First-principles data

- AgNaF4 (I4/mcm, tetragonal), start: r²SCAN: G0W0@r2SCAN smallest direct energy gap from single-shot GW with r²SCAN orbitals and eigenvalues 5.14 eV, minimum direct gap minus fundamental gap from G0W0 on top of r2SCAN 0.07 eV